Computed values

wurtzite AlN, germanium-magnesium pair (GeAl–MgAl)
functional: HSE06
remark: shallow levels aren't counted
highest stable charge state: 1 e
lowest charge at which the defect is stable: -2 e

diamond cubic Si [Fd-3m, no. 227], arsenic-nickel pair (As<sub>Si</sub>–Ni<sub>i</sub>)
functional: HSE06
remark: shallow levels aren't counted
highest stable charge state: 1 e

zircon-type O<sub>4</sub>SiZr, lanthanum-hydrogen pair (La<sub>Zr</sub>–H<sub>i</sub>)
functional: HSE06
remark: shallow levels aren't counted
highest stable charge state: 2 e
lowest charge at which the defect is stable: -2 e

α-quartz SiO2 [P3221], N on O's site next to S on O's site
functional: HSE06
remark: the host may rearrange around N_O–S_O(+3); N_O–S_O(+3) may not be converged; shallow levels aren't counted
highest stable charge state: 3 e

HfZrO4 [Pc], Sc on Hf's site next to Sr on Hf's site, an ordered alloy
functional: HSE06
remark: the host may rearrange around Sc_Hf–Sr_Hf(+2); shallow levels aren't counted
highest stable charge state: 2 e

2H-Se<sub>2</sub>W [P6<sub>3</sub>/mmc, no. 194], tungsten vacancy (VW)
functional: HSE06
remark: shallow levels aren't counted
highest stable charge state: 0 e
lowest charge at which the defect is stable: -3 e

m-HfO<sub>2</sub>, calcium-tungsten pair (CaHf–WHf)
functional: HSE06
remark: the host may rearrange around Ca_Hf–W_Hf(+3); shallow levels aren't counted
highest stable charge state: 3 e

zincblende SeZn, aluminum-hydrogen pair (Al<sub>Zn</sub>–H<sub>i</sub>)
functional: HSE06
remark: shallow levels aren't counted
highest stable charge state: 2 e
lowest charge at which the defect is stable: 0 e